Simulation summary

Within r2SCAN+rVV10, amorphous Sn0.36In0.28Zn0.18Zr0.18O1.68 (remark: a learned potential made the glass; this method failed its lab check; its conductivities tend to be low) is found to have a Allen-Feldman thermal conductivity (100 K) of 0.455 W/(m K), a Allen-Feldman thermal conductivity (150 K) of 0.612 W/(m K), a Allen-Feldman thermal conductivity (200 K) of 0.723 W/(m K), a Allen-Feldman thermal conductivity (250 K) of 0.799 W/(m K), a Allen-Feldman thermal conductivity (400 K) of 0.918 W/(m K) and a Allen-Feldman thermal conductivity (500 K) of 0.953 W/(m K).
amorphous B52H23N15Si10 at 2.345 g/cm³ was studied in r2SCAN+rVV10 (remark: a learned potential made the glass; this method failed its lab check; its conductivities tend to be low), where its Allen-Feldman thermal conductivity (100 K) equals 0.411 W/(m K), its Allen-Feldman thermal conductivity (150 K) equals 0.651 W/(m K), its Allen-Feldman thermal conductivity (200 K) equals 0.843 W/(m K), its Allen-Feldman thermal conductivity (250 K) equals 0.992 W/(m K), its Allen-Feldman thermal conductivity (400 K) equals 1.26 W/(m K) and its Allen-Feldman thermal conductivity (500 K) equals 1.36 W/(m K).
amorphous Al0.78Zr0.22O1.61 was studied in r2SCAN+rVV10 (remark: a learned potential made the glass; this method failed its lab check; its conductivities tend to be low), where its Allen-Feldman thermal conductivity (600 K) equals 1.58 W/(m K).
amorphous Al0.55Ti0.3Y0.15O1.65 was studied in r2SCAN+rVV10 (remark: a learned potential made the glass; this method failed its lab check; its conductivities tend to be low), where its Allen-Feldman thermal conductivity (100 K) equals 0.507 W/(m K), its Allen-Feldman thermal conductivity (150 K) equals 0.764 W/(m K), its Allen-Feldman thermal conductivity (200 K) equals 0.956 W/(m K), its Allen-Feldman thermal conductivity (250 K) equals 1.10 W/(m K), its Allen-Feldman thermal conductivity (400 K) equals 1.33 W/(m K) and its Allen-Feldman thermal conductivity (500 K) equals 1.41 W/(m K).
Within r2SCAN+rVV10, amorphous SiOxNy (N/(N+O) = 0.55) (remark: a learned potential made the glass; this method failed its lab check; its conductivities tend to be low) is found to have a Allen-Feldman thermal conductivity (600 K) of 1.52 W/(m K).